When BaCu3 in R-3m is calculated with r²SCAN (remark: metallic, and in good metals electrons carry most of the heat), the electronic thermal conductivity by Wiedemann Franz at 300 K is 35 W/(m K), the bulk over shear modulus is 2.60, the longitudinal sound speed is 3.66 km/s, the transverse sound speed is 1.85 km/s, the mean sound speed is 2.07 km/s, the Debye temperature is 222 K and the minimum lattice thermal conductivity is 0.53 W/(m K).
We ran PET-OMat-S (machine-learned potential) on ZnFe$_{7}$N$_{2}$ in I4/mmm, #139 (remark: without LO-TO splitting) and found that its highest zone-center phonon is 666 cm⁻¹.
We ran r2SCAN with HSE06 band edges on a MoSi$_{2}$ contact to Si(100), with W segregated at the interface (remark: this method failed its lab check) and found that its electron barrier is 0.63 eV and its hole barrier is 0.48 eV.
When half-Heusler YNiBi ((001) in-plane biaxial strain of -1%) is calculated with PET-OMat-S+D3(BJ) (machine-learned potential) (remark: without LO-TO splitting), the highest zone-center phonon is 194 cm⁻¹.
We ran r2SCAN+rVV10 on the cubic In$_{2}$O$_{3}$(100)/cubic SnTe(100) interface and found that its shortest distance across is 2.04 Å.
We ran r²SCAN on KAgAlF$_{6}$ in C2, #5 and found that its field gradient Vzz (Al) is 1.05 ×10²¹ V/m², its field gradient's asymmetry (Al) is 0.42, its quadrupole coupling size (Al) is 3.73 MHz and its highest NQR line (Al) is 1.08 MHz.
When α-beryllium bromide is calculated with HSE06, the calculated least direct gap is 6.51 eV.
When Ba2CdUS5 in Cmc21 is calculated with r2SCAN+rVV10 shifted to the HSE06 gap, the refractive index at long wavelengths is 2.31, the electronic permittivity is 5.33, the refractive index at 589 nm is 2.47, the birefringence at long wavelengths is 0.150 and the onset of direct absorption at 1 per μm is 2.28 eV.
We ran r2SCAN+rVV10 on Cmcm YSi(010) on P3m1 CuScS2(11-20) and found that its shortest distance across is 2.29 Å and its interface dipole is -1.49 eV.
We ran r²SCAN on NaLu(SeO$_{4}$)$_{2}$ in C2/m, #12 and found that its field gradient Vzz (Na) is -0.98 ×10²¹ V/m², its field gradient's asymmetry (Na) is 0.43, its quadrupole coupling size (Na) is 2.46 MHz, its highest NQR line (Na) is 1.27 MHz, its field gradient Vzz (Lu) is -7.57 ×10²¹ V/m² and its field gradient's asymmetry (Lu) is 0.04.
When N on Sn's site in Nb2NiRuSn2 in I-42d is calculated with r2SCAN with HSE06 band edges (remark: further charges may be stable), the unpaired electrons (charge +1) is 0.00 and the unpaired electrons (charge 0) is 1.
We ran r²SCAN on double perovskite Ba$_{2}$YOsO$_{6}$ and found that its nearest neighbours (Os–O) is 1.97 Å, its nearest neighbours (Y–O) is 2.22 Å and its nearest neighbours (Ba–O) is 2.96 Å.